r2SCAN meta-GGA run on TlAgO(SeO4) in C2/c finished: electric field gradient (EFG) V_zz at thallium nuclei = -57.6 ×10²¹ V/m², EFG asymmetry parameter η at the Tl site = 0.06, electric field gradient (EFG) V_zz at silver nuclei = -8.43 ×10²¹ V/m², EFG asymmetry parameter η at the Ag site = 0.57, electric field gradient (EFG) V_zz at selenium nuclei = -0.73 ×10²¹ V/m², EFG asymmetry parameter η at the Se site = 0.85
r2SCAN meta-GGA run on ErCrB4 in Pbam finished: electric field gradient (EFG) V_zz at chromium nuclei = 2.29 ×10²¹ V/m², EFG asymmetry parameter η at the Cr site = 0.64, magnitude of e²qQ/h at the Cr site = 8.32 MHz, highest Cr NQR frequency = 4.43 MHz